DFT results

We ran r2SCAN+rVV10 on C12H18ClIrO [P-1] and found that its Cl NQCC (absolute value) is 42.2 MHz and its Cl NQR frequency ν_NQR (highest line) is 21.1 MHz.